1. Ca2SnS4 in No. 11: DFT (r2SCAN) unit cell volume 326.9 Å³, number of atoms in the cell 14
2. BaSr2Ti3O9 in No. 164: MACE-MPA-0 (machine-learned potential) unit-cell volume (Z = 1) 188.3 Å³
3. face-centered cubic Ag: PET-OMAD-S (machine-learned potential) cell volume 66.40 Å³, number of atoms in the cell 4, volume per atom 16.60 Å³
4. TaIr in No. 63: MACE-MPA-0 (machine-learned potential) conventional cell volume (8 atoms) 130.7 Å³
5. PuSn2Sb in P4/mmm: r²SCAN+rVV10 unit cell volume (4 atoms) 101.4 Å³, volume per atom 25.36 Å³
6. CsNaIn2I8 in No. 147: r²SCAN+rVV10 unit cell volume 521.4 Å³, number of formula units Z 1
7. RbEu2I5 in No. 14: r²SCAN+rVV10 cell volume V (32 atoms) 1256 Å³
8. SnSi2O6 in No. 5: rev-vdW-DF2 unit-cell volume (Z = 2) 247.8 Å³, volume per atom 13.77 Å³
9. Al4BAs5 in No. 44: DFT (PBEsol) conventional cell volume 417.7 Å³, number of formula units Z 2
10. Ba2ZnCoO4 in No. 152: r²SCAN+U conventional cell volume (Z = 3) 404.2 Å³
11. WNiSi in Amm2: CHGNet 0.3.0 (machine-learned potential) unit cell volume 300.8 Å³, number of formula units Z 8
12. Pb2SnHf3O9 in P4/mmm: DFT (PBE) unit cell volume (15 atoms) 214.1 Å³